Computed values

infinite-layer CuCaO2, ε_biax = -1% in the (100) plane by DFT (PBEsol) => average volume per atom 11 Å3/atom
Tl7Tb [Fm-3m] by a learned potential, quasi-harmonic to first order, on a structure that the potential relaxed and DFT didn't => MLIP-predicted CLTE at T = 300 K, averaged over the three axes 25.3 ppm/°C, average Grüneisen parameter at 300 K from a machine-learning potential 2.33, (∂P/∂T)_V at 300 K from a machine-learned interatomic potential 3.61 MPa/K, α_a(300 K) from a machine-learned interatomic potential 25.3 ppm/°C, coefficient of thermal expansion in the b direction at 300 K calculated with a machine learning interatomic potential 25.3 ppm/°C, α_c (300 K, MLIP) 25.3 ppm/°C